Calculated properties

C12H8Cl2N4Pd (space group P21/c); r2SCAN + SOC; valence-band spin splitting: 0.00 meV; spin-splitting coefficient α_VB: 0.00 eV Å; conduction-band spin splitting: 0.00 meV; coefficient α of the linear-in-k spin splitting in the conduction band: 0.00 eV Å
monoclinic C6H2N3Cl3 (space group No. 4); r2SCAN + SOC; valence-band spin splitting: 0.00 meV; conduction-band spin splitting: 6 meV
orthorhombic Bi1 Cd1 Sb1 Sr2 (space group No. 36); r2SCAN + SOC; valence-band spin splitting: 0.00 meV; spin-splitting coefficient α_VB: 0.17 eV Å; conduction-band spin splitting: 0.00 meV; coefficient α of the linear-in-k spin splitting in the conduction band: 0.42 eV Å
trigonal Cl6 Hf1 Mg1 (space group No. 163); r2SCAN + SOC; valence-band spin splitting: 0.00 meV; spin-splitting coefficient α_VB: 0.00 eV Å; conduction-band spin splitting: 0.00 meV; coefficient α of the linear-in-k spin splitting in the conduction band: 0.00 eV Å
IrCdTlH6 (space group P312); r2SCAN + SOC; valence-band spin splitting: 240 meV; conduction-band spin splitting: 250 meV
monoclinic C13H21NO4S (space group No. 5); r2SCAN + SOC; valence-band spin splitting: 0.00 meV; conduction-band spin splitting: 0.00 meV
orthorhombic Au2 P4 Sr1 (space group No. 70); r2SCAN + SOC; valence-band spin splitting: 0.00 meV; spin-splitting coefficient α_VB: 0.00 eV Å; conduction-band spin splitting: 0.00 meV; coefficient α of the linear-in-k spin splitting in the conduction band: 0.00 eV Å
monoclinic C4H6O3S2 (space group No. 14); r2SCAN + SOC; valence-band spin splitting: 0.00 meV; spin-splitting coefficient α_VB: 0.00 eV Å; conduction-band spin splitting: 0.00 meV; coefficient α of the linear-in-k spin splitting in the conduction band: 0.00 eV Å
RaTa2V2O11 (space group R-3m); r2SCAN + SOC; valence-band spin splitting: 0.00 meV; spin-splitting coefficient α_VB: 0.00 eV Å; conduction-band spin splitting: 0.00 meV; coefficient α of the linear-in-k spin splitting in the conduction band: 0.00 eV Å
triclinic C10H6O2N2F6 (space group No. 2); r2SCAN + SOC; valence-band spin splitting: 0.00 meV; spin-splitting coefficient α_VB: 0.00 eV Å; conduction-band spin splitting: 0.00 meV; coefficient α of the linear-in-k spin splitting in the conduction band: 0.00 eV Å
monoclinic Ga1 P2 S7 Tl1 (space group No. 5); r2SCAN + SOC; valence-band spin splitting: 5 meV; conduction-band spin splitting: 10 meV; coefficient α of the linear-in-k spin splitting in the conduction band: 0.17 eV Å
Sr2CdBiAs (space group Cmc21); r2SCAN + SOC; valence-band spin splitting: 53 meV; spin-splitting coefficient α_VB: 2.0 eV Å; conduction-band spin splitting: 44 meV; coefficient α of the linear-in-k spin splitting in the conduction band: 1.7 eV Å
monoclinic H4 Rb2 Sn1 (space group No. 11); r2SCAN + SOC; valence-band spin splitting: 0.00 meV; spin-splitting coefficient α_VB: 0.00 eV Å; conduction-band spin splitting: 0.00 meV; coefficient α of the linear-in-k spin splitting in the conduction band: 0.00 eV Å
triclinic Cl2 N3 S2 V1 (space group No. 2); r2SCAN + SOC; valence-band spin splitting: 0.00 meV; spin-splitting coefficient α_VB: 0.00 eV Å; conduction-band spin splitting: 0.00 meV; coefficient α of the linear-in-k spin splitting in the conduction band: 0.00 eV Å
triclinic C9H6O8Pb2 (space group No. 2); r2SCAN + SOC; valence-band spin splitting: 0.00 meV; spin-splitting coefficient α_VB: 0.00 eV Å; conduction-band spin splitting: 0.00 meV; coefficient α of the linear-in-k spin splitting in the conduction band: 0.00 eV Å
Ba6Sc2Ti4O17 (space group P63/mmc); r2SCAN + SOC; valence-band spin splitting: 0.00 meV; spin-splitting coefficient α_VB: 0.00 eV Å; conduction-band spin splitting: 0.00 meV; coefficient α of the linear-in-k spin splitting in the conduction band: 0.00 eV Å
orthorhombic H1 Na2 P1 S4 (space group No. 31); r2SCAN + SOC; valence-band spin splitting: 0.00 meV; conduction-band spin splitting: 0.00 meV
CdICl2 (space group P-1); r2SCAN + SOC; valence-band spin splitting: 0.00 meV; spin-splitting coefficient α_VB: 0.00 eV Å; conduction-band spin splitting: 0.00 meV; coefficient α of the linear-in-k spin splitting in the conduction band: 0.00 eV Å
KCd4AsP2 (space group R-3m); r2SCAN + SOC; valence-band spin splitting: 0.00 meV; spin-splitting coefficient α_VB: 0.00 eV Å; conduction-band spin splitting: 0.00 meV; coefficient α of the linear-in-k spin splitting in the conduction band: 0.00 eV Å
monoclinic C12H8Br2N2O2 (space group No. 14); r2SCAN + SOC; valence-band spin splitting: 0.00 meV; spin-splitting coefficient α_VB: 0.00 eV Å; conduction-band spin splitting: 0.00 meV; coefficient α of the linear-in-k spin splitting in the conduction band: 0.00 eV Å
monoclinic Cd1 O9 Sr3 Ta2 (space group No. 5); r2SCAN + SOC; valence-band spin splitting: 39 meV; spin-orbit split-off energy of the conduction band: 0.34 eV; conduction-band spin splitting: 33 meV; coefficient α of the linear-in-k spin splitting in the conduction band: 0.29 eV Å
KPb2Br5 (space group I4/mcm); r2SCAN + SOC; valence-band spin splitting: 0.00 meV; spin-splitting coefficient α_VB: 0.00 eV Å; conduction-band spin splitting: 0.00 meV; coefficient α of the linear-in-k spin splitting in the conduction band: 0.00 eV Å
tetragonal Ba1 O3 Pd2 (space group No. 141); r2SCAN + SOC; valence-band spin splitting: 0.00 meV; spin-splitting coefficient α_VB: 0.00 eV Å; conduction-band spin splitting: 0.00 meV; coefficient α of the linear-in-k spin splitting in the conduction band: 0.00 eV Å
triclinic C11H19N4O4P (space group No. 2); r2SCAN + SOC; valence-band spin splitting: 0.00 meV; spin-splitting coefficient α_VB: 0.00 eV Å; conduction-band spin splitting: 0.00 meV; coefficient α of the linear-in-k spin splitting in the conduction band: 0.00 eV Å
monoclinic Cd1 Cs1 Pb1 Rb1 (space group No. 11); r2SCAN + SOC; valence-band spin splitting: 0.00 meV; spin-splitting coefficient α_VB: 0.00 eV Å; conduction-band spin splitting: 0.00 meV; coefficient α of the linear-in-k spin splitting in the conduction band: 0.00 eV Å
triclinic C20H8F6O6 (space group No. 2); r2SCAN + SOC; valence-band spin splitting: 0.00 meV; spin-splitting coefficient α_VB: 0.00 eV Å; conduction-band spin splitting: 0.00 meV; coefficient α of the linear-in-k spin splitting in the conduction band: 0.00 eV Å
triclinic C28H22Cl2N2 (space group No. 2); r2SCAN + SOC; valence-band spin splitting: 0.00 meV; spin-splitting coefficient α_VB: 0.00 eV Å; conduction-band spin splitting: 0.00 meV; coefficient α of the linear-in-k spin splitting in the conduction band: 0.00 eV Å
orthorhombic In2 O5 Pb1 (space group No. 63); r2SCAN + SOC; valence-band spin splitting: 0.00 meV; spin-splitting coefficient α_VB: 0.00 eV Å; conduction-band spin splitting: 0.00 meV; coefficient α of the linear-in-k spin splitting in the conduction band: 0.00 eV Å
orthorhombic Cu1 La1 Mg2 S4 (space group No. 63); r2SCAN + SOC; valence-band spin splitting: 0.00 meV; spin-splitting coefficient α_VB: 0.00 eV Å; conduction-band spin splitting: 0.00 meV; coefficient α of the linear-in-k spin splitting in the conduction band: 0.00 eV Å
CsK3Ag2P2 (space group Pm); r2SCAN + SOC; valence-band spin splitting: 3 meV; conduction-band spin splitting: 0.00 meV; coefficient α of the linear-in-k spin splitting in the conduction band: 0.16 eV Å
rhombohedral O3 Sb1 Y1 (space group No. 160); r2SCAN + SOC; valence-band spin splitting: 9 meV; conduction-band spin splitting: 5 meV; coefficient α of the linear-in-k spin splitting in the conduction band: 0.18 eV Å
triclinic C10H14Cl2N4OZn (space group No. 2); r2SCAN + SOC; valence-band spin splitting: 0.00 meV; spin-splitting coefficient α_VB: 0.00 eV Å; conduction-band spin splitting: 0.00 meV; coefficient α of the linear-in-k spin splitting in the conduction band: 0.00 eV Å